Simulation summary

Formula, Space group, System, Method, Remark, Top optical phonon [cm⁻¹]
In6WO12, R-3, -2.4% uniaxial strain along [0001], PBEsol, without LO-TO splitting, 818